According to r²SCAN+rVV10, La$_{3}$Ag$_{3}$Bi$_{4}$ (space group I-43d) has an electron density-of-states effective mass of 0.53 m_e, a conduction-band effective DOS at 300 K of 9.6e+18 per cm³, a spacing of the two lowest CBs of 0.00 eV, a m$_{h}$* of 0.99 m_e, a m$_{h}$* (DOS) of 5.1 m_e and an effective density of states in the valence band at 300 K of 2.9e+20 per cm³.
According to r²SCAN+rVV10, Tl$_{2}$TbHoSe$_{4}$ (space group P2/m) has an electron density-of-states effective mass of 2.9 m_e, a conduction-band effective DOS at 300 K of 1.3e+20 per cm³, a spacing of the two lowest CBs of 0.01 eV, a m$_{h}$* of 0.28 m_e, a m$_{h}$* (DOS) of 0.30 m_e and an effective density of states in the valence band at 300 K of 4.2e+18 per cm³.
At the r²SCAN+rVV10 level, C$_{10}$H$_{10}$F$_{2}$N$_{6}$O$_{6}$ (space group P2$_{1}$/c) shows an electron density-of-states effective mass of 10 m_e, a conduction-band effective DOS at 300 K of 7.9e+20 per cm³, a spacing of the two lowest CBs of 0.00 eV, a m$_{h}$* of 32 m_e, a m$_{h}$* (DOS) of 24 m_e and an effective density of states in the valence band at 300 K of 3e+21 per cm³.
At the r²SCAN+rVV10 level, Tl$_{3}$YPu$_{2}$S$_{6}$ (space group C2/m) shows an electron density-of-states effective mass of 17 m_e, a conduction-band effective DOS at 300 K of 1.7e+21 per cm³, an E(next same-spin CB) − E(lowest CB) of 0.00 eV, a m$_{h}$* (DOS) of 21 m_e, an effective density of states in the valence band at 300 K of 2.4e+21 per cm³ and an energy separation to the next valence band of the same spin of 0.00 eV.